Q: What does PBEsol give for O-site F (4-fold site) in FeO₈RbS₂ (space group P3̄) (1 in 24) (remark: not the ground state)?
A: The net spin moment of the cell is 14 μB and the largest spin moment on one atom is 3.785 μB.

Q: What does r2SCAN+rVV10 give for BaCs₂HgSb₂ (space group Pmc2₁)?
A: The energy above hull is 26 meV/atom, the cohesive energy is 2.44 eV/atom, the density is 5.79 g/cm³ and the formation energy with spin-orbit coupling is -0.767 eV/atom.

Q: What does HSE06 give for Al₉Nb₂Ta (space group Fmmm)?
A: The formation energy is -0.5 eV/atom.

Q: What does r2SCAN+rVV10 give for Te₃TiZr (space group P2₁/m)?
A: The shear modulus is 31.8 GPa, the Young's modulus is 78.6 GPa, the Poisson ratio is 0.23, the density is 6.48 g/cm³, the hydrostatic bulk modulus is 49.2 GPa and the universal anisotropy index is 0.49.

Q: What does r2SCAN+rVV10 give for RbCH₄ (space group Pnma)?
A: The plasma frequency is 2.61 eV, the rms Fermi velocity is 6.35 ×10⁵ m/s, the resistivity times mean free path is 46.2 ×10⁻¹⁶ Ω m², the lowest plasma frequency is 0.76 eV, the highest plasma frequency is 3.16 eV and the resistivity times mean free path along best axis is 31.9 ×10⁻¹⁶ Ω m².

Task: estimate the r2SCAN+U result for a (131̄)-oriented surface of Mg₂MnO₈P₂ (space group P2₁/c) (O-terminated, with O, O and O beneath).
Answer: surface energy 0.9 J/m2

Q: What does PBEsol give for As₂CdHf (space group R3̄m) (on the lattice of MgHfAs2) (remark: without LO-TO splitting)?
A: The highest zone-center phonon is 203 cm-1.

Q: What does r2SCAN with HSE06 band edges give for Te-site As in O₃Te (space group R3̄c)?
A: The transition level above valence band (0/-1) is 1.18 eV and the transition level below conduction band (0/-1) is 1.75 eV.